According to r2SCAN+rVV10, BiHgO₂I (C2/c, No. 15) has a conventional cell volume of 451.8 Å³ and a number of formula units Z of 4.